DFT results

With r²SCAN, we obtain for VCoSi (#166) a volume of the unit cell (hexagonal axes, Z = 6) of 239.4 Å³ and a volume per atom of 13.30 Å³.
Calculations on fluorite-type PtAl2 (Fm-3m) with PET-OMAD-S (machine-learned potential) yield a cell volume V of 204.9 Å³ and a number of formula units Z of 4.
Calculations on Ba2YBiO6 (R-3) with r²SCAN+rVV10 yield a volume of the conventional unit cell (hexagonal axes, Z = 3) of 471.0 Å³ and a volume per atom of 15.70 Å³.
Calculations on HfZrO4 (Pmmn) with MACE-MPA-0 (machine-learned potential) yield a volume of the conventional unit cell of 138.3 Å³ and a number of atoms in the cell of 12.
With GGA-PBEsol, we obtain for L12 Ni3Mn (Pm-3m) a cell volume (4 atoms) of 43.05 Å³.
With OFR2, we obtain for CaMg2Ge2 (#139) a unit-cell volume (Z = 2) of 216.5 Å³.
With r²SCAN+D3(BJ), we obtain for Ga3BAs4 (#115) a unit cell volume of 160.5 Å³ and a number of formula units Z of 1.
Calculations on ordered CdS0.5Se0.5 (#166) with PET-MAD-S 1.6 (machine-learned potential) yield a cell volume V (hexagonal axes, 12 atoms) of 258.3 Å³ and a volume per atom of 21.52 Å³.
With PET-OMat-S (machine-learned potential), we obtain for pyrite-type silicon diphosphide a cell volume V (Z = 4) of 189.0 Å³.
Calculations on KBiF4 (#4) with r²SCAN yield a cell volume of 187.0 Å³ and a number of formula units Z of 2.
Calculations on Au5Ag (#65) with HSE yield a cell volume V of 210.7 Å³ and a number of atoms in the cell of 12.
With r²SCAN, we obtain for Mg3In2Al (Cmmm) a unit cell volume of 256.4 Å³ and a number of atoms in the cell of 12.
With r²SCAN, we obtain for KGeTe (Cmcm) a unit cell volume (Z = 4) of 449.6 Å³.
Calculations on CoWP (#62) with GGA-PBE yield a unit-cell volume of 147.0 Å³ and a number of atoms in the cell of 12.
Calculations on TaNb2Ag6 (#166) with GGA-PBEsol yield a cell volume V (hexagonal axes, 27 atoms) of 449.6 Å³ and a volume per atom of 16.65 Å³.
With MACE-MPA-0 (machine-learned potential), we obtain for UAu2Al2 (#67) (remark: not the ground state) a cell volume of 396.4 Å³, a number of formula units Z of 4 and a volume per atom of 19.82 Å³.
Calculations on PtCl3I (#12) with PET-MAD-S 1.6+D3(BJ) (machine-learned potential) (remark: doubtful) yield a unit-cell volume of 496.7 Å³ and a number of atoms in the cell of 20.
With GGA-PBE, we obtain for BaSrGe2O6 (P4/mmm) a unit cell volume of 119.6 Å³ and a number of formula units Z of 1.
Calculations on cubic lead hafnium oxide with LAK yield a unit-cell volume (5 atoms) of 71.29 Å³.
Calculations on anhydrous magnesium chloride (#186) with HSE06+D3(BJ) yield a cell volume V (6 atoms) of 128.4 Å³.
With r²SCAN, we obtain for Sn2Mg3S4Se (#160) a volume of the unit cell (hexagonal axes, 30 atoms) of 805.2 Å³.
With r²SCAN, we obtain for Pb2ZrNbO6 (#123) a unit-cell volume of 139.0 Å³ and a number of formula units Z of 1.
Calculations on 312 MAX phase Ti3GeC2 with revPBE yield a volume of the conventional unit cell of 150.8 Å³ and a number of atoms in the cell of 12.
Calculations on hafnium(IV) silicate (#15) with GGA-PBEsol yield a volume of the unit cell (24 atoms) of 445.5 Å³.
Calculations on CsCl-type cobalt monosilicide (#221) with MS-B86bl yield a unit cell volume of 21.26 Å³, a number of atoms in the cell of 2 and a volume per atom of 10.63 Å³.
Calculations on RhCo (#12) with GGA-PBEsol yield a cell volume of 96.33 Å³ and a number of formula units Z of 4.
Calculations on In3AlSe6 (#146) with r²SCAN yield a volume of the unit cell (hexagonal axes) of 732.5 Å³ and a number of formula units Z of 3.
Calculations on stannic sulfide (#227) with HSE yield a unit cell volume of 1132 Å³, a number of formula units Z of 16 and a volume per atom of 23.58 Å³.
Calculations on In2AsSeBr (#31) with HSE yield a cell volume of 332.1 Å³ and a number of atoms in the cell of 10.
With GGA-PBEsol, we obtain for NbPd3 (#59) a volume of the conventional unit cell (8 atoms) of 119.7 Å³.
With MACE-MPA-0 (machine-learned potential), we obtain for lithium metaniobate (#12) a volume of the unit cell of 253.3 Å³, a number of atoms in the cell of 20 and a volume per atom of 12.66 Å³.
Calculations on LuMnIn2Ga2 (#63) with GGA-PBE yield a conventional cell volume of 504.7 Å³ and a number of atoms in the cell of 24.